TaVWSi6(1 1 0) (Fmm2), 7.9 Å film by DFT-LDA => density of states within about 0.2 eV of the Fermi level 0.490 states/eV per atom
AuAsO4 (C2/c), point defect Cr_As by r2SCAN with HSE06 band edges => zero phonon line (electron capture at charge +1) 2.42 eV, relaxation energy (electron capture at charge +1) 0.36 eV, mean phonon energy (electron capture at charge +1) 80 meV, lower bound on the Huang Rhys factor (electron capture at charge +1) 4.6, emission peak if radiative (electron capture at charge +1) 2.05 eV
Ca2Co2Rh2IrB4 (Fmmm) by r2SCAN meta-GGA => elastic constant (C44) 78.1 GPa, elastic constant (C55) 98.4 GPa, elastic constant (C66) 65.7 GPa
KLaSn2O6 (I-42m), -2% biaxial strain in the (001) plane by HSE06@PBE => calculated smallest direct gap 3.671 eV
M'-type lutetium orthotantalate, +2% biaxial strain in the (100) plane, other dimensions held by PET-MAD-S 1.6 (machine-learned potential) => energy relative to the unstrained cell 8.576 meV/atom, mean in-plane stress, positive in tension 5.372 GPa
CuPt-ordered InGaSb2 (R3m) by DFT (PBEsol) => volume 32 Å³/atom
trigonal praseodymium oxyselenide (0001)/rhombohedral Sb2Te2Se(0001) heterointerface by r2SCAN+rVV10 with HSE06 band edges (remark: 4f levels left out) => valence offset (film less substrate) -0.182 eV, conduction offset (film less substrate) 2.61 eV
CsScCl2F2 (P4/mmm) by r2SCAN+rVV10 => nearest neighbours (Sc–F) 2.03 Å, nearest neighbours (Sc–Cl) 2.48 Å, nearest neighbours (Cs–Cl) 3.44 Å